DFT results

With r2SCAN, we obtain for 2-manganese tetraphosphide a total magnetic moment of 0.00 μB/formula unit.

With rSCAN, we obtain for RbCuScF6 (P312) (remark: another spin order may be lower) a total magnetic moment of 1.00 μB/formula unit.

Calculations on FeCr2O4 (Fd-3m) with BEEF-vdW yield a total magnetic moment of 2.00 μB/formula unit.

With r2SCAN, we obtain for Lu5Ga3 (P63/mcm) a total magnetic moment of 0.00 μB/formula unit.

With r2SCAN, we obtain for MgZr2H6 (#166) a total magnetic moment of 0.00 μB/formula unit.

Calculations on BiZn4Sb7O16 (#1) with r2SCAN+rVV10 yield a total magnetic moment of 0.00 μB/formula unit.

Calculations on UIrPtGaSi (P4/nmm) with r2SCAN yield a total magnetic moment of 0.00 μB/formula unit.

Calculations on Mn2CoPd (P4/mmm) with PBEsol yield a total magnetic moment of 9.01 μB/formula unit.